formula, symmetry, system, theory, surface ionisation energy by G0W0 [eV], surface electron affinity by G0W0 [eV]
tetragonal CsLiAl4Sb2Te4, I-4m2, (001) surface plane, band alignment in G0W0 (on r²SCAN's bands), 2.69, 0.40